First-principles data

When BaNiAuP [P4/nmm] is calculated with r²SCAN, the lightness (L*) is 72, the CIELAB red-green coordinate a* is -1, the yellowness (b*) is 4 and the CIELAB chroma C* is 4.